| Formula | Case | Method | Remark | ΔE<sub>f</sub> (charge state +1) [eV] | ΔE<sub>f</sub> (charge state 0) [eV] | ΔE<sub>f</sub> (charge state -1) [eV] | ΔE<sub>f</sub> (charge state -2) [eV] |
|---|---|---|---|---|---|---|---|
| amorphous La<sub>2</sub>O<sub>3</sub> | Ga<sub>La</sub> defect, mean over sites, Fermi level at the valence band's top, against α-Ga and double hcp La | DFT-r2SCAN | the same calculation in HSE06 failed its lab check; a learned potential made the glass | 3.10 | 3.34 | 6.68 | 8.95 |